Calculated properties

SnAs2S2 (R-3m); rev-vdW-DF2; unit cell volume (hexagonal axes) 343.8 Å³; number of atoms in the cell 15
DyCuPb (#186); PET-OMat-S (machine-learned potential); unit cell volume (6 atoms) 135.4 Å³
TiNb₃C₃ (#160); HSE12s; unit cell volume (hexagonal axes) 252.6 Å³; number of atoms in the cell 21
Ir₃Se₈ (#148); DFT (r2SCAN); unit cell volume (hexagonal axes, 33 atoms) 653.4 Å³; volume per atom 19.80 Å³
monoclinic CoGe (C2/m); PET-OMAD-S (machine-learned potential); unit cell volume (Z = 8) 204.4 Å³
Pd5AgZn4 (P4/mmm); DFT (r2SCAN); unit cell volume (10 atoms) 143.4 Å³
Zr₅Ag₂Sb (#140); r²SCAN+rVV10; unit cell volume 691.2 Å³; number of formula units Z 4
Y₂Mo₂C₃ (#12); PET-MAD-S 1.6 (machine-learned potential); unit cell volume (Z = 2) 210.7 Å³
delafossite LaCuO₂ (#166); r²SCAN+rVV10; unit cell volume (hexagonal axes, Z = 3) 215.0 Å³
Sn₂MoSiO₆ (#146); r²SCAN+rVV10; unit cell volume (hexagonal axes) 440.0 Å³; number of formula units Z 3; volume per atom 14.67 Å³
TiWAl₆ (#12); PET-OMat-S (machine-learned potential); unit cell volume 246.5 Å³; number of atoms in the cell 16
P2O3S2 (R3); DFT (r2SCAN); unit cell volume (hexagonal axes) 723.2 Å³; number of formula units Z 6